Computed values

When monoclinic Sr4MoO6 [No. 15] is calculated with r2SCAN+U, the rms displacement of O along the a axis at 298 K is 0.085 Å, the rms displacement u_rms of O along [010] at T = 298 K is 0.092 Å and the 298 K rms displacement ⟨u_c²⟩^(1/2) of oxygen atoms is 0.090 Å. We ran r2SCAN meta-GGA on triclinic Sr2Cu(HSeO3)2(SeO3)2 [No. 2] and found that its rms displacement of Sr along the a axis at 298 K is 0.106 Å, its rms displacement u_rms of Sr along [010] at T = 298 K is 0.105 Å, its 298 K rms displacement ⟨u_c²⟩^(1/2) of strontium atoms is 0.097 Å, its rms displacement of Cu along the a axis at 298 K is 0.073 Å, its rms displacement u_rms of Cu along [010] at T = 298 K is 0.117 Å and its 298 K rms displacement ⟨u_c²⟩^(1/2) of copper atoms is 0.093 Å.